DFT results

r2SCAN+rVV10 shifted to the HSE06 gap gives LiYUSe4 (space group Imma, orthorhombic) a calculated absorption threshold measured from the band-gap energy of 0.10 eV, an absorption threshold for vertical transitions at α = 10 μm⁻¹ of 2.58 eV, an α_dir(589 nm) of 0.00 per μm and an ideal solar cell efficiency for a 0.5 μm thick absorber with direct absorption only of 14.2 %.
DFT-HSE06 gives K2Na2HgAs2(11-20) surface (space group R-3m, rhombohedral) (8.0 Å thick film) a surface energy γ of 0.27 J/m².
r2SCAN+rVV10 predicts that an orthorhombic SrNbO3(100)/bcc Nb(110) stack has an ideal work of separation of 2.53 J/m², a shortest interatomic distance across the interface of 2.07 angstrom and a junction contact potential of -1.89 eV.
DFT-r2SCAN predicts that Zr3Ni4Al2 (space group C2/m, monoclinic) has a Zr 4d PDOS per atom integrated over occupied states of 3.1, a mean energy of the filled zirconium 4d states measured from the Fermi level of -2.34 eV, a Ni 3d PDOS per atom integrated over occupied states of 8.8, a mean energy of the filled nickel 3d states measured from the Fermi level of -2.39 eV, an Al 3p PDOS per atom integrated over occupied states of 2.5 and a mean energy of the filled aluminum 3p states measured from the Fermi level of -3.13 eV.
DFT-r2SCAN gives ZrTa(PO4)3 (space group R3c, rhombohedral) a me* (DOS) of 7.8 m0, a CB effective density of states at 300 K of 5.5e+20 cm^-3, a spacing of the two lowest CBs of 0.00 eV, a valence-band hole effective mass of 5.9 m0, an effective hole mass for density of states calculations of 14 m0 and a NV (300 K) of 1.3e+21 cm^-3.
MS2 predicts that Pb2Zn3STe4 (space group R3m) has an orientationally averaged effective hole mass (harmonic average) of 0.323 m0.
SevenNet-l3i5 (machine-learned potential) gives LiBi2NbSe6 (space group C2/m, monoclinic) a heat of formation of -0.54 eV/atom.
HSE06 + spin-orbit coupling gives Cd0.75Mg0.25S0.75Te0.25/Cd0.125Mg0.875S0.0625Se0.9375 grown on Hg0.3125Mg0.6875Se(001) a conduction-band offset (Cd0.125Mg0.875S0.0625Se0.9375 minus Cd0.75Mg0.25S0.75Te0.25) of 0.688 eV, a valence-band offset (Cd0.75Mg0.25S0.75Te0.25 minus Cd0.125Mg0.875S0.0625Se0.9375) of 0.617 eV, a calculated band gap Eg of Cd0.75Mg0.25S0.75Te0.25 of 1.806 eV and a calculated band gap Eg of Cd0.125Mg0.875S0.0625Se0.9375 of 3.111 eV.
r2SCAN+rVV10 gives C11H16N2O3 (space group P-1, triclinic) a C 2p PDOS per atom integrated over occupied states of 2.7, a carbon 2p band centre (filled states only, valence band top at zero) of -4.53 eV, a H 1s PDOS per atom integrated over occupied states of 0.7, a hydrogen 1s band centre (filled states only, valence band top at zero) of -4.79 eV, an O 2p PDOS per atom integrated over occupied states of 4.6 and an oxygen 2p band centre (filled states only, valence band top at zero) of -3.20 eV.
DD-r2SCANH gives KAgO2 (space group C2/c, monoclinic) a calculated direct gap Eg,dir of 4.285 eV.
DFT-r2SCAN gives ZrP5 (space group P21/m) a N(EF) of 0.24 per eV per atom.
HSE06 with spin-orbit coupling where it matters, at 300 K predicts that ordered Ga0.875Al0.125As (space group F-43m, cubic) has a HSE06 density-of-states hole mass mdh of 0.63 m0.
r2SCAN+rVV10 with HSE06 band edges gives a Se-on-Mo antisite defect (Se(Mo)) in 2H-MoSe2 (defect formation energy minimized over growth conditions) (remark: further charges may be stable; The perfect crystal gains by a distortion that a defect or a carrier set off in another calculation, so it is probably unstable at 0 K, and these numbers are for the undistorted form) a formation energy (EF = Eg/2) of 2.99 eV.
r2SCAN+U gives MgZnCoF6 (space group P-31c, trigonal) an incompressibility of 105 GPa.
DFT-PBEsol predicts that hexagonal perovskite Ba5Ta4O15 (+3% equibiaxial strain in (0001), other strain components zero) has a lowest optical-branch frequency at the BZ center (negative for an imaginary mode) of 33.36 cm-1, an average electronic part of the relative permittivity of 4.760, an isotropically averaged refractive index n(λ → ∞) of 2.182 and a refractive index difference ne − no of -0.140.
r2SCAN+U predicts that Na2SrPuBr8 (space group P2/m, monoclinic) has an opposite-spin valence band edge below the VBM of 0.01 eV and an energy of the other spin channel's band edge above the conduction band minimum of 1.32 eV.